Calculated properties

Compound; Functional; Interface energy [J/m^2]
BP(001) contacted by TaNi₃; r²SCAN; 1.40
Ru2Si on Si(111), with segregated Al; r²SCAN; 0.04